First-principles data

compound & space group & case & functional & remark & result \\
\hline
La$_2$O$_2$Te & I4/mmm & - & r²SCAN & - & bulk modulus 72 GPa \\
potassium calcium hydride K$_2$CaH$_4$ & I4/mmm & - & SevenNet-0 (machine-learned potential) & - & bulk modulus 20 GPa \\
BaCa2SbAs & P4mm & - & r2SCAN+rVV10 shifted to the HSE06 gap & - & computed onset above band gap 0.23 eV; onset of direct absorption at 10 per μm 2.66 eV; direct absorption at 589 nm 0.00 per μm; efficiency of an ideal solar cell 0.5 μm thick by direct absorption 12.7 % \\
LaNi2AsN & Cmcm & - & r²SCAN & - & interband ε2 (0.5 eV) 48; interband ε2 (0.75 eV) 36; interband ε2 (1 eV) 23; interband ε2 (1.25 eV) 20; interband ε2 (1.5 eV) 17; interband ε2 (2 eV) 12 \\
scandium gallium telluride Sc$_5$GaTe$_4$ & I4/m & - & r²SCAN & - & elastic constant (C11) 126 GPa; elastic constant (C12) 35.1 GPa; elastic constant (C13) 24.1 GPa; elastic constant (C33) 163 GPa; elastic constant (C44) 30.0 GPa; elastic constant (C66) 37.2 GPa \\
Ti4Ga5Al & P4/m & neutral Ti vacancy, Ti-rich & r²SCAN & - & unrelaxed formation energy 2.34 eV; change of net moment 0.0 μB \\
Sr2HfZrO6 & Cm & - & SCAN+rVV10 & - & volume 15 Å³ per atom \\
Ca2ZnO3 & Cmc21 & Br substituting for O (4-fold site), 1 in 24 & vdW-DF3-opt2 & - & computed widest gap near the Fermi level 2.167 eV; computed gap between filled and empty levels 0.000 eV \\
scandium indium bromide ScInBr$_4$ & C2/m & - & HSE & - & computed band gap 2.3 eV \\
InVO$_2$(SeO$_3$)$_2$ & Pm & - & r²SCAN & - & nearest neighbours (V–O) 1.58 Å; nearest neighbours (Se–O) 1.69 Å; nearest neighbours (In–O) 2.12 Å \\
thallium strontium ruthenium oxide TlSr$_2$RuO$_6$ & C2/m & - & r²SCAN & - & mean Bader charge (Tl) 1.63 e; mean Bader charge (Sr) 1.64 e; mean Bader charge (Ru) 2.13 e; mean Bader charge (O) -1.17 e \\
hcp Rh & - & - & r²SCAN & - & field gradient Vzz (Rh) 0.88 ×10²¹ V/m²; field gradient's asymmetry (Rh) 0.00 \\
titanium nickel germanide TiNiGe & Pnma & - & PBEsol+DMFT & - & largest lasting moment of a d shell in the paramagnet 0.100 μB; largest instantaneous moment of a d shell 1.626 μB; mass enhancement of the quasiparticles 1.224 \\
SrTi$_{0.75}$Sn$_{0.25}$O$_3$–KTaO$_3$ heterointerface (substrate: SrTiO$_3$(001)) & - & - & a dielectric-dependent hybrid + SOC & - & hole barrier from the first layer into the second 0.233 eV; computed first layer's gap 3.81 eV; computed second layer's gap 3.85 eV \\
magnesium vanadium oxide Mg$_2$VO$_3$ & C2/m & - & rMS-RPBEl & - & net magnetic moment 0.0 μB per atom \\
RhAsTe & Pca2$_1$ & - & r2SCAN shifted to the HSE06 gap & - & refractive index at 589 nm (along a) 5.94; refractive index at 589 nm (along b) 5.63; refractive index at 589 nm (along c) 5.90 \\
V4CuLiO12 & #5 & - & HSE & - & computed least direct gap 2.25 eV \\
Co-Cu-Ni compound Co$_2$Cu$_5$Ni$_5$ & C2/m & - & SevenNet-0 (machine-learned potential) & - & shear modulus (Hill average) 53.25 GPa; Young's modulus (Hill average) 145.5 GPa; Poisson's ratio (Hill average) 0.366; longitudinal speed of sound in a polycrystal 5.306 km/s; transverse speed of sound in a polycrystal 2.439 km/s; elastic Debye temperature 364.9 K \\
KCaBO$_3$ & C2/m & - & r²SCAN & - & volume 15 Å³ per atom \\
ZrTaCo2 & Amm2 & - & r²SCAN & - & plasma frequency 3.92 eV; rms Fermi velocity 3.44 ×10⁵ m/s; resistivity times mean free path 12.2 ×10⁻¹⁶ Ω m²; lowest plasma frequency 3.26 eV; highest plasma frequency 4.49 eV; resistivity times mean free path along best axis 9.89 ×10⁻¹⁶ Ω m² \\
Y-Rh-Pd compound Y$_4$Rh$_2$Pd & R$\bar{3}$m & - & r²SCAN & - & elastic constant (C11) 131 GPa; elastic constant (C12) 63.9 GPa; elastic constant (C13) 72.8 GPa; elastic constant (C33) 113 GPa; elastic constant (C44) 48.1 GPa; elastic constant (C14) 18.1 GPa \\
beta-Cu$_2$V$_2$O$_7$ & C2/c & O 1s & HSE & - & binding energy from the valence band top 526.82 eV \\
Ni-Rh-Pt compound NiRh$_5$Pt$_6$ & Immm & - & r²SCAN & - & computed band gap with spin-orbit coupling 0.00 eV \\
Li-Ir-In compound Li$_2$IrIn & F$\bar{4}$3m & - & r2SCAN + SOC & The undoped crystal's own electrons and holes change the coefficient by 10 μV/K or more up to 10²¹ per cm³ at 300 K, up to 10²¹ at 600 K and up to 10²¹ at 900 K, and the second set's often at heavier doping and lower temperature too. Those values, of which some even have their sign reversed, hang on the overlap, and on giving electrons and holes the same relaxation time. HSE06 gives these bands no gap & undoped Seebeck coefficient (300 K) -5 μV/K; undoped Seebeck coefficient (600 K) -10 μV/K; undoped Seebeck coefficient (900 K) -15 μV/K \\